First-principles data

1. ZnAlSbTe (Pmm2): r2SCAN+rVV10 unit cell volume 343.9 Å³, number of atoms in the cell 12
2. Ag2ZnFeO4 (P2/m): r2SCAN+U unit cell volume 98.24 Å³, number of formula units Z 1